Computed values

F₁₂K₄NaZn₃ [Im3̄m] | r²SCAN | unit-cell volume (Z = 2) 543.6 Å³
19H-carborundum [P3m1] | non-SCC DFTB (tight binding) | unit cell volume (38 atoms) 400.7 Å³
aluminium trifluoride [P4₂/m] | r²SCAN | unit cell volume 177.1 Å³ | number of formula units Z 4
Cd₃S₃Se₂Zn₂ [R3m] | PET-OMat-S (machine-learned potential) | unit cell volume (hexagonal axes) 753.2 Å³ | number of formula units Z 3
CuLuO₂ [R3̄m] | r²SCAN | unit-cell volume (hexagonal axes) 173.6 Å³ | number of formula units Z 3
scheelite-type scandium orthovanadate | r²SCAN | volume of the unit cell (24 atoms) 249.8 Å³
Co₂F₁₀MnTi [P2₁/c] | PBE+U | volume of the unit cell (28 atoms) 398.4 Å³ | volume per atom 14.23 Å³
AgCaGaSSe₂ [P1] | r²SCAN | conventional cell volume (12 atoms) 293.2 Å³
Ga₆SSe₅ [Cm] | rVV10 (remark: doubtful: it relaxed to a cell whose proportions differ from the given one's by over 8%) | volume of the unit cell 605.7 Å³ | number of atoms in the cell 24
Na₂O₃Sr₂ [R3̄m] | r2SCAN+rVV10 | cell volume (hexagonal axes, Z = 3) 324.7 Å³ | volume per atom 15.46 Å³
dicalcium lead tetraoxide [Pbam] | GGA-PBEsol | unit-cell volume (Z = 2) 192.0 Å³ | volume per atom 13.72 Å³
AlMgNiPd [I4/mmm] | PET-OMat-S (machine-learned potential) | unit cell volume (16 atoms) 228.8 Å³
K2AuBr2Cl2 [Cmmm] | HSE | volume of the conventional unit cell (14 atoms) 460.5 Å³ | volume per atom 32.89 Å³
Rb2Au2HfS4 [C222] | r²SCAN | unit cell volume 483.3 Å³ | number of atoms in the cell 18 | volume per atom 26.85 Å³
Fe [Fm-3m] | CHGNet 0.3.0 (machine-learned potential) | unit-cell volume 42.71 Å³ | number of atoms in the cell 4
BiO₆PtTi [C2] | r2SCAN+rVV10 | unit cell volume (Z = 8) 837.4 Å³ | volume per atom 11.63 Å³